## Sr<sub>4</sub>Ta<sub>2</sub>O<sub>9</sub> in Pbcn
HSE06 results
calculated min. direct gap: 5.74 eV
calculated band gap with SOC: 5.74 eV
calculated SOC-corrected minimum direct gap: 5.74 eV
measured: Sr4Ta2O9 (cubic): band gap 4.81 eV (powder)

## ordered Mg<sub>0.25</sub>Zn<sub>0.75</sub>S in Pmc2<sub>1</sub>
r²SCAN results
formation energy: -0.98 eV atom⁻¹